Simulation summary

1. Cd1 Ce1 O8 P2 [I-4m2]: DFT (r2SCAN) phosphorus 3p occupation number per atom 1.0, P 3p-band center vs. VBM (occupied states) -4.78 eV, oxygen 2p occupation number per atom 4.9, O 2p-band center vs. VBM (occupied states) -2.51 eV
2. C<sub>15</sub>H<sub>10</sub>CsNO<sub>4</sub> [P2<sub>1</sub>]: r2SCAN+rVV10 nitrogen 2p occupation number per atom 3.5, N 2p-band center vs. VBM (occupied states) -5.99 eV, hydrogen 1s occupation number per atom 0.7, H 1s-band center vs. VBM (occupied states) -5.66 eV
3. Co2 Ga2 Hf4 In3 [P2/m]: DFT (r2SCAN) indium 5p occupation number per atom 2.2, In 5p-band center vs. E<sub>F</sub> (occupied states) -3.22 eV, gallium 4s occupation number per atom 1.1, Ga 4s-band center vs. E<sub>F</sub> (occupied states) -6.79 eV, gallium 4p occupation number per atom 2.3, Ga 4p-band center vs. E<sub>F</sub> (occupied states) -3.03 eV
4. Ba2 Ge1 Sn1 [P2<sub>1</sub>/m]: DFT (r2SCAN) germanium 4s occupation number per atom 1.6, Ge 4s-band center vs. E<sub>F</sub> (occupied states) -8.15 eV, germanium 4p occupation number per atom 3.6, Ge 4p-band center vs. E<sub>F</sub> (occupied states) -1.99 eV
5. F1 Rb1 S2 Zr1 [P2<sub>1</sub>/m]: r2SCAN+rVV10 fluorine 2p occupation number per atom 5.6, F 2p-band center vs. VBM (occupied states) -4.56 eV
6. ScMgPd4In2 [R-3m]: DFT (r2SCAN) scandium 3d occupation number per atom 1.7, Sc 3d-band center vs. E<sub>F</sub> (occupied states) -2.72 eV, palladium 4d occupation number per atom 9.4, Pd 4d-band center vs. E<sub>F</sub> (occupied states) -3.33 eV, indium 5s occupation number per atom 1.2, In 5s-band center vs. E<sub>F</sub> (occupied states) -6.35 eV
7. Mg7InGa5 [Imm2]: DFT (r2SCAN) indium 5s occupation number per atom 1.7, In 5s-band center vs. E<sub>F</sub> (occupied states) -4.65 eV, indium 5p occupation number per atom 2.4, In 5p-band center vs. E<sub>F</sub> (occupied states) -2.74 eV, gallium 4s occupation number per atom 1.4, Ga 4s-band center vs. E<sub>F</sub> (occupied states) -6.10 eV
8. Co1 F6 Na1 Rh1 [P312]: r2SCAN+U cobalt 3d occupation number per atom 7.1, Co 3d-band center vs. VBM (occupied states) -2.53 eV, rhodium 4d occupation number per atom 7.1, Rh 4d-band center vs. VBM (occupied states) -1.80 eV, fluorine 2p occupation number per atom 5.6, F 2p-band center vs. VBM (occupied states) -4.40 eV